{"compound": "amorphous In0.34Sn0.29Zn0.29Zr0.08O1.54", "method": "r2SCAN+rVV10", "remark": "a learned potential made the glass", "harmonic heat capacity at 500 K [J g⁻¹ K⁻¹]": 0.462, "harmonic heat capacity at 600 K [J g⁻¹ K⁻¹]": 0.475}
{"compound": "TbMn4Au", "space_group": "F-43m", "method": "PBEsol+DMFT", "remark": "not the ground state; 4f levels left out", "calculated VBM–CBM gap [eV]": 0.00}
{"compound": "SrCo2F6", "space_group": "P-31m", "method": "DFT-HSE06", "volume [Å3/atom]": 14.5}
{"compound": "tetragonal cesium lead tribromide", "method": "r2SCAN shifted to the HSE06 gap+SOC", "calculated absorption onset relative to the band gap [eV]": 0.10, "threshold energy for direct absorption of 10 per micrometer [eV]": 2.78, "absorption coefficient at 589 nm from direct transitions [per μm]": 3.5, "ideal solar cell efficiency for a 0.5 μm thick absorber with direct absorption only [%]": 27.9}
{"compound": "Y2SnSe", "space_group": "I4_1/amd", "method": "r2SCAN+rVV10", "interband ε_2 at 0.5 eV": 18, "interband ε_2 at 0.75 eV": 17, "interband ε_2 at 1 eV": 17, "interband ε_2 at 1.25 eV": 16, "interband ε_2 at 1.5 eV": 14, "interband ε_2 at 2 eV": 12}
{"compound": "stannite-type CZGS", "system": "p-type transport", "method": "r2SCAN+SOC", "remark": "The undoped crystal's own electrons and holes change the coefficient by 10 μV/K or more up to 10¹⁹ per cm³ at 900 K, and the second set's often at heavier doping and lower temperature too. Those values hang on the gap, and on giving electrons and holes the same relaxation time. r2SCAN usually makes a gap too narrow. HSE06 gives these bands a gap of 1.64 eV", "Seebeck coefficient α for a doping density of 1e+18/cm³ at 600 K [μV/K]": 662, "Seebeck coefficient α for a doping density of 1e+19/cm³ at 600 K [μV/K]": 468, "Seebeck coefficient α for a doping density of 1e+20/cm³ at 600 K [μV/K]": 278, "Seebeck coefficient α for a doping density of 1e+21/cm³ at 600 K [μV/K]": 129}
{"compound": "C13H14N6O3", "space_group": "P-1", "method": "r2SCAN+rVV10", "energy above the hull (EAH) [meV atom⁻¹]": 344, "cohesive energy [eV atom⁻¹]": 4.79, "D_calc [g/cc]": 1.40}
{"compound": "MnFeTe4", "space_group": "P2/m", "method": "r2SCAN+SOC", "m_orb(Mn) for M ∥ b [μ_B]": 0.051, "m_orb(Fe) for M ∥ b [μ_B]": 0.113}
{"compound": "Ba2CrO3Cl", "space_group": "P4/nmm", "method": "r2SCAN+U", "effective mass of electrons [m_0]": 0.76}
{"compound": "NpHf2Se6", "space_group": "C2/m", "method": "r2SCAN+rVV10", "energy above the hull (EAH) [meV atom⁻¹]": 63, "cohesive energy [eV atom⁻¹]": 5.35, "D_calc [g/cc]": 7.19, "E_form (SOC) [eV atom⁻¹]": -1.512}
{"compound": "La3YCu2", "space_group": "Pmc2_1", "method": "DFT-r2SCAN", "elastic stiffness constant C44 [GPa]": 12.8, "elastic stiffness constant C55 [GPa]": 23.7, "elastic stiffness constant C66 [GPa]": 25.1}
{"compound": "K5AuO2I2", "space_group": "Pbam", "system": "at 300 K", "method": "r2SCAN+rVV10", "κ_ph ∥ a [W/m-K]": 0.99, "b-axis lattice thermal conductivity [W/m-K]": 1.1, "κ_L along c [W/m-K]": 1.1}
{"compound": "C9H18Cl2N6OS", "space_group": "P-1", "method": "r2SCAN+rVV10", "[11−1] hole mass [m_0]": 1.5, "hole mass along an axis tilted 4° from [1−1−1] [m_0]": 28}
{"compound": "TiVB4", "space_group": "Immm", "method": "HISS", "volume [Å3/atom]": 7.9}
{"compound": "Li8Pb3", "space_group": "R-3m", "system": "p-type transport", "method": "HSE06+SOC", "Seebeck coefficient α for a doping density of 1e+18/cm³ at 900 K [μV/K]": 5, "Seebeck coefficient α for a doping density of 1e+19/cm³ at 900 K [μV/K]": 5, "Seebeck coefficient α for a doping density of 1e+20/cm³ at 900 K [μV/K]": 5}
{"compound": "SrZn3", "space_group": "R-3m", "method": "DFT-PBEsol", "elastic constant C13 [GPa]": 15.68, "elastic constant C33 [GPa]": 75.39, "elastic constant C44 [GPa]": 12.40, "intraband plasma frequency ω_p (isotropic average) [eV]": 5.916, "basal-plane Drude plasma energy ħω_p [eV]": 6.759, "intraband plasma energy for polarisation parallel to the c axis [eV]": 3.694}
{"compound": "4H-silicon carbide", "system": "gallium-for-silicon substitution complexed with a boron-for-carbon substitution (Ga_Si–B_C)", "method": "DFT-r2SCAN", "binding energy of the complex (B_C^{0} + Ga_Si^{0} ⇌ (B_C–Ga_Si)^{0}, > 0 is attractive) [eV]": 0.90, "binding energy of the complex (B_C^{0} + Ga_Si^{1-} ⇌ (B_C–Ga_Si)^{1-}, > 0 is attractive) [eV]": 0.37, "binding energy of the complex (B_C^{1-} + Ga_Si^{1-} ⇌ (B_C–Ga_Si)^{2-}, > 0 is attractive) [eV]": -0.82}
{"compound": "Sr2MgWO6", "space_group": "I4/m", "system": "Sr on Mg's site", "method": "r2SCAN with HSE06 band edges", "free-to-bound emission linewidth at 300 K (electron capture in charge state +1) [eV]": 0.77}
{"compound": "Ag2SnSiTe4", "space_group": "Fmm2", "method": "HSE06+SOC", "intrinsic Seebeck coefficient at 600 K with DOS scattering [μV/K]": -548, "intrinsic Seebeck coefficient at 900 K with DOS scattering [μV/K]": -373}
{"compound": "La4SbAsSe2", "space_group": "P2/m", "method": "r2SCAN+rVV10", "average Bader charge of La [e]": 1.59, "average Bader charge of Sb [e]": -1.67, "average Bader charge of As [e]": -1.79, "average Bader charge of Se [e]": -1.46}
{"compound": "La4ZnSi", "space_group": "F-43m", "method": "DFT-r2SCAN", "La 5d orbital occupancy per atom": 2.3, "occupied La 5d band center relative to the Fermi level [eV]": -1.25, "La 4f orbital occupancy per atom": 0.1, "occupied La 4f band center relative to the Fermi level [eV]": -0.94, "Zn 3d orbital occupancy per atom": 10, "occupied Zn 3d band center relative to the Fermi level [eV]": -6.97}
{"compound": "Ba3SiO", "space_group": "Imma", "system": "electrons in the conduction band", "method": "HSE06+SOC", "Seebeck coefficient α for a doping density of 1e+18/cm³ at 900 K [μV/K]": -40, "Seebeck coefficient α for a doping density of 1e+19/cm³ at 900 K [μV/K]": -223, "Seebeck coefficient α for a doping density of 1e+20/cm³ at 900 K [μV/K]": -206}
{"compound": "Au3Ag2Zn2 (001) surface", "space_group": "C2/m", "system": "18.9 Å film", "method": "HISS", "work function φ [eV]": 4.55}
{"compound": "beryllium arsenide (Be3As2)", "space_group": "I-42d", "method": "DFT-HSE06", "calculated VBM–CBM gap [eV]": 1.11}